First-principles data

| Formula | Symmetry | Functional | Result |
|---|---|---|---|
| CaRuRhAs2 | I-4m2 | DFT-r2SCAN | V_zz(Ca) -1.19 ×10²¹ V/m²; Ca-site field-gradient asymmetry parameter 0.00; absolute value of the nuclear quadrupole coupling constant of calcium 1.17 MHz; highest zero-field quadrupole resonance frequency of the Ca nuclei 0.251 MHz; V_zz(Rh) 1.66 ×10²¹ V/m²; Rh-site field-gradient asymmetry parameter 0.00 |
| orthorhombic Dy3NSe3 | Pnma | DFT-r2SCAN | V_zz(N) -1.15 ×10²¹ V/m²; N-site field-gradient asymmetry parameter 0.31; absolute value of the nuclear quadrupole coupling constant of nitrogen 0.568 MHz; highest zero-field quadrupole resonance frequency of the N nuclei 0.470 MHz |
| HgNi2S3 | P-3m1 | DFT-r2SCAN | V_zz(S) -3.78 ×10²¹ V/m²; S-site field-gradient asymmetry parameter 0.41; absolute value of the nuclear quadrupole coupling constant of sulfur 6.34 MHz; highest zero-field quadrupole resonance frequency of the S nuclei 3.26 MHz |
| Sc2HfRu3 | P-3m1 | DFT-r2SCAN | V_zz(Hf) 0.17 ×10²¹ V/m²; Hf-site field-gradient asymmetry parameter 0.00; absolute value of the nuclear quadrupole coupling constant of hafnium 13.7 MHz; highest zero-field quadrupole resonance frequency of the Hf nuclei 2.93 MHz |
| orthorhombic TiFeCoNi | Pmmm | DFT-r2SCAN | V_zz(Co) 2.09 ×10²¹ V/m²; Co-site field-gradient asymmetry parameter 0.62; absolute value of the nuclear quadrupole coupling constant of cobalt 21.2 MHz; highest zero-field quadrupole resonance frequency of the Co nuclei 4.36 MHz; V_zz(Ni) -2.27 ×10²¹ V/m²; Ni-site field-gradient asymmetry parameter 0.04 |
| orthorhombic RaLa3Ni2O8 | Amm2 | r²SCAN+U | V_zz(Ra) -0.65 ×10²¹ V/m²; Ra-site field-gradient asymmetry parameter 0.49 |
| Hf2Ta3Ru | P63/mmc | DFT-r2SCAN | V_zz(Hf) -11.8 ×10²¹ V/m²; Hf-site field-gradient asymmetry parameter 0.00; absolute value of the nuclear quadrupole coupling constant of hafnium 960 MHz; highest zero-field quadrupole resonance frequency of the Hf nuclei 206 MHz; V_zz(Ta) -7.92 ×10²¹ V/m²; Ta-site field-gradient asymmetry parameter 0.53 |
| trigonal Ti3VIn2N2 | P3m1 | DFT-r2SCAN | V_zz(V) -0.52 ×10²¹ V/m²; V-site field-gradient asymmetry parameter 0.57; absolute value of the nuclear quadrupole coupling constant of vanadium 0.650 MHz; highest zero-field quadrupole resonance frequency of the V nuclei 0.134 MHz |
| orthorhombic Au5CdAl2 | Immm | DFT-r2SCAN | V_zz(Cd) -7.58 ×10²¹ V/m²; Cd-site field-gradient asymmetry parameter 0.74; V_zz(Al) -2.19 ×10²¹ V/m²; Al-site field-gradient asymmetry parameter 0.05; absolute value of the nuclear quadrupole coupling constant of aluminum 7.75 MHz; highest zero-field quadrupole resonance frequency of the Al nuclei 2.32 MHz |
| Cs2BaCeO4 | P2/m | DFT-r2SCAN | V_zz(Ba) 24.1 ×10²¹ V/m²; Ba-site field-gradient asymmetry parameter 0.96; absolute value of the nuclear quadrupole coupling constant of barium 138 MHz; highest zero-field quadrupole resonance frequency of the Ba nuclei 78.6 MHz; V_zz(Ce) 24.5 ×10²¹ V/m²; Ce-site field-gradient asymmetry parameter 0.43 |
| orthorhombic BaAgPuS3 | Cmcm | r²SCAN+rVV10 | V_zz(Ag) -3.15 ×10²¹ V/m²; Ag-site field-gradient asymmetry parameter 0.84; V_zz(Ba) -0.62 ×10²¹ V/m²; Ba-site field-gradient asymmetry parameter 0.92; absolute value of the nuclear quadrupole coupling constant of barium 3.52 MHz; highest zero-field quadrupole resonance frequency of the Ba nuclei 1.99 MHz |
| C10H10N4O4S2 | P21/c | r²SCAN+rVV10 | V_zz(S) 18.8 ×10²¹ V/m²; S-site field-gradient asymmetry parameter 0.73; absolute value of the nuclear quadrupole coupling constant of sulfur 31.5 MHz; highest zero-field quadrupole resonance frequency of the S nuclei 17.1 MHz |
| orthorhombic Sc5TiZn6 | Cmmm | DFT-r2SCAN | V_zz(Ti) -0.61 ×10²¹ V/m²; Ti-site field-gradient asymmetry parameter 0.19; absolute value of the nuclear quadrupole coupling constant of titanium 3.63 MHz; highest zero-field quadrupole resonance frequency of the Ti nuclei 0.775 MHz |
| tetragonal Fr2NbSCl5 | I4mm | r²SCAN+rVV10 | V_zz(S) -6.86 ×10²¹ V/m²; S-site field-gradient asymmetry parameter 0.00; absolute value of the nuclear quadrupole coupling constant of sulfur 11.5 MHz; highest zero-field quadrupole resonance frequency of the S nuclei 5.75 MHz |
| KGaTi2O6 | C2/c | DFT-r2SCAN | V_zz(K) 2.57 ×10²¹ V/m²; K-site field-gradient asymmetry parameter 0.24; absolute value of the nuclear quadrupole coupling constant of potassium 3.74 MHz; highest zero-field quadrupole resonance frequency of the K nuclei 1.89 MHz; V_zz(Ga) -2.30 ×10²¹ V/m²; Ga-site field-gradient asymmetry parameter 1 |
| Pu2SeF4 | R-3m | r²SCAN+U | V_zz(Se) 0.37 ×10²¹ V/m²; Se-site field-gradient asymmetry parameter 0.00 |
| ZrAu2Zn | Pmmn | DFT-r2SCAN | V_zz(Zr) -0.51 ×10²¹ V/m²; Zr-site field-gradient asymmetry parameter 0.25; absolute value of the nuclear quadrupole coupling constant of zirconium 2.18 MHz; highest zero-field quadrupole resonance frequency of the Zr nuclei 0.647 MHz; V_zz(Zn) -0.68 ×10²¹ V/m²; Zn-site field-gradient asymmetry parameter 0.09 |
| Ni3Zn2Sb | P-3m1 | DFT-r2SCAN | V_zz(Zn) 0.80 ×10²¹ V/m²; Zn-site field-gradient asymmetry parameter 0.00; absolute value of the nuclear quadrupole coupling constant of zinc 2.37 MHz; highest zero-field quadrupole resonance frequency of the Zn nuclei 0.712 MHz; V_zz(Sb) 2.93 ×10²¹ V/m²; Sb-site field-gradient asymmetry parameter 0.00 |
| La2Y2Rh3 | I213 | DFT-r2SCAN | V_zz(Rh) 11.3 ×10²¹ V/m²; Rh-site field-gradient asymmetry parameter 0.80 |
| orthorhombic SrLaAgTe2Se | Cmcm | r²SCAN+rVV10 | V_zz(Se) -11.2 ×10²¹ V/m²; Se-site field-gradient asymmetry parameter 0.95 |
| TmOs2Si2 | I4/mmm | DFT-r2SCAN | V_zz(Si) 1.25 ×10²¹ V/m²; Si-site field-gradient asymmetry parameter 0.00 |
| monoclinic Cs3LiIrO4 | C2/c | DFT-r2SCAN | V_zz(Li) -0.159 ×10²¹ V/m²; Li-site field-gradient asymmetry parameter 0.05; absolute value of the nuclear quadrupole coupling constant of lithium 0.154 MHz; highest zero-field quadrupole resonance frequency of the Li nuclei 0.077 MHz |
| monoclinic LaZrFe2Ge2C | Cm | DFT-r2SCAN | V_zz(La) 1.11 ×10²¹ V/m²; La-site field-gradient asymmetry parameter 0.28; absolute value of the nuclear quadrupole coupling constant of lanthanum 5.51 MHz; highest zero-field quadrupole resonance frequency of the La nuclei 1.17 MHz; V_zz(Zr) -4.45 ×10²¹ V/m²; Zr-site field-gradient asymmetry parameter 0.71 |
| orthorhombic Mg2Pt3In | Cmmm | DFT-r2SCAN | V_zz(Mg) -0.83 ×10²¹ V/m²; Mg-site field-gradient asymmetry parameter 0.10; absolute value of the nuclear quadrupole coupling constant of magnesium 3.97 MHz; highest zero-field quadrupole resonance frequency of the Mg nuclei 1.19 MHz; V_zz(In) 1.75 ×10²¹ V/m²; In-site field-gradient asymmetry parameter 0.83 |